Computed values

crystal	space group	theory	remark	result
GeHfO4	Cmmm	MACE-MPA-0 (machine-learned potential)	-	unit cell volume (12 atoms) 134.3 Å³
KOH·H2O	P21	HSE06+D3	-	volume of the unit cell (Z = 2) 121.8 Å³
Na2C2O4N8·3H2O	C2	DFT (r2SCAN)	-	unit cell volume (Z = 2) 517.5 Å³
YScPa2O8	P4/mmm	DFT (r2SCAN)	-	unit cell volume (12 atoms) 148.4 Å³
β-AgBiSe2	-	DFT (PBE)	-	unit cell volume (hexagonal axes, 12 atoms) 303.2 Å³
KNaSe6At2	R3	DFT (r2SCAN)	-	cell volume (hexagonal axes) 1195 Å³; number of atoms in the cell 30
Si2CGe	P63mc	hybrid DFT (HSE06)	-	unit cell volume 121.4 Å³; number of atoms in the cell 8
chalcopyrite CuGaTe2	-	r2SCAN+rVV10, at 300 K with vibrations	-	cell volume V 434.7 Å³; number of atoms in the cell 16; volume per atom 27.17 Å³
Tl2PbCr2O8	R-3m	r2SCAN+rVV10	-	volume of the conventional unit cell (hexagonal axes, Z = 3) 602.5 Å³
Ag2SiS3	Imm2	DFT (PBEsol)	doubtful: it relaxed to a cell whose proportions differ from the given one's by over 8%	cell volume V (12 atoms) 245.3 Å³
Ba4Sr2Mg2MnZrMo2O18	Immm	r2SCAN+U	-	unit cell volume (60 atoms) 784.8 Å³
FeCo2Ni8	C2/m	DFT (r2SCAN)	-	cell volume 234.7 Å³; number of atoms in the cell 22
Ba3Te2O9	R-3c	DFT (r2SCAN)	-	conventional cell volume (hexagonal axes) 1284 Å³; number of atoms in the cell 84
ZrTiO4	P21	DFT (LDA)	-	volume of the unit cell (12 atoms) 123.4 Å³
SrHoNiH5	Pbcm	DFT (r2SCAN)	-	unit cell volume (32 atoms) 352.3 Å³; volume per atom 11.01 Å³
SrMg4Al	P-6m2	SevenNet-l3i5 (machine-learned potential)	-	cell volume V (Z = 2) 321.7 Å³; volume per atom 26.81 Å³
InAlO3	R3m	DFT (LDA)	-	unit cell volume (hexagonal axes) 171.8 Å³; number of atoms in the cell 15; volume per atom 11.45 Å³
Ti9Ta11Sn2Ge6C16	R-3m	DFT (PBEsol)	-	unit cell volume (hexagonal axes) 1675 Å³; number of formula units Z 3
SrPtCd2	Cmcm	DFT (r2SCAN)	-	cell volume V (Z = 4) 384.2 Å³
HfTiZr2Nb2N6	Amm2	PET-MAD-S 1.6 (machine-learned potential)	-	unit cell volume 270.0 Å³; number of formula units Z 2
BaC8	P6/mmm	DFT (r2SCAN)	-	conventional cell volume 112.5 Å³; number of formula units Z 1
LiKSO4	I-4	hybrid DFT (HSE06)	-	cell volume 222.0 Å³; number of atoms in the cell 14
TaNb2W2Mo	Amm2	DFT (r2SCAN)	-	unit cell volume (12 atoms) 201.0 Å³
NiAs2O6	P-31m	DFT (PBE)	-	unit cell volume (9 atoms) 90.99 Å³; volume per atom 10.11 Å³